Formula; Space group; Case; Method; Remark; Result
Ta5W4Pt; P4/mmm, no. 123; -; HSE12; -; density of states within about 0.2 eV of the Fermi level 0.473 states/eV per atom
HfZr3N2; Amm2, no. 38; -; DFT (PBEsol); -; density of states within about 0.2 eV of the Fermi level 0.487 states/eV per atom
HfZrPt2Pd4; P4/mmm; +1.6% biaxial strain in the (110) plane; vdW-DF3-opt2; doubtful: the average over energy may be far from the value at the Fermi level itself, and can even change the other way; density of states within about 0.2 eV of the Fermi level 0.301 states/eV per atom
YCoIn2; Cmcm, no. 63; -; DFT (r2SCAN); -; density of states within about 0.2 eV of the Fermi level 0.767 states/eV per atom
Ta2MoN3(110); Pmc2_1, no. 26; 8.2 Å film; hybrid DFT (HSE06); -; density of states within about 0.2 eV of the Fermi level 0.270 states/eV per atom
AlB2-type CaSi2; P6/mmm, no. 191; at 10 GPa; mBEEF; -; "density of states within about 0.2 eV of the Fermi level 0.406 states/eV per atom; mean Fermi velocity 6.791 10⁵ m/s"
CdPt5Pd2; I4/mmm, no. 139; -; DFT (r2SCAN); -; density of states within about 0.2 eV of the Fermi level 1.112 states/eV per atom
BaSrPtGe; R3m, no. 160; -; r2SCAN+SOC; -; "density of states within about 0.2 eV of the Fermi level 0.654 states/eV per atom; mean Fermi velocity 2.996 10⁵ m/s"
purple plague (AuAl2); -; +2% biaxial strain in the (111) plane; HSEsol; -; "density of states within about 0.2 eV of the Fermi level 0.265 states/eV per atom; mean Fermi velocity 12.31 10⁵ m/s"
HfRh5; Cmmm, no. 65; +1% biaxial strain in the (001) plane; v2-sregTM; -; density of states within about 0.2 eV of the Fermi level 1.150 states/eV per atom
W2AlC; P63/mmc; -2.25% biaxial strain in the (10-10) plane; DFT-LDA; -; density of states within about 0.2 eV of the Fermi level 0.573 states/eV per atom
MgZr3N; Pmmm, no. 47; -3.6% uniaxial strain along [100]; DFT (PBEsol); -; "density of states within about 0.2 eV of the Fermi level 0.711 states/eV per atom; energy relative to the unstrained cell 14.72 meV/atom; uniaxial stress, positive in tension -6.620 GPa"
CdCuMg2O4; Pmm2, no. 25; -; rev-vdW-DF2; -; "density of states within about 0.2 eV of the Fermi level 0.215 states/eV per atom; spin polarisation near the Fermi level 29.13 %; largest spin moment on one atom 0.351 μB"
BaSrRh2O6; P3m1, no. 156; -; DFT (PBEsol); -; density of states within about 0.2 eV of the Fermi level 0.572 states/eV per atom
Fe4IrGa5; P4/mmm; -; DFT (PBEsol); -; "density of states within about 0.2 eV of the Fermi level 0.898 states/eV per atom; spin polarisation near the Fermi level -65.64 %; largest spin moment on one atom 0.835 μB"
CaCrRh2; P4/mmm; at 9 GPa; DFT-LDA; -; "density of states within about 0.2 eV of the Fermi level 1.151 states/eV per atom; mean Fermi velocity 2.507 10⁵ m/s; largest spin moment on one atom 0.000 μB; spin polarisation near the Fermi level 22.38 %"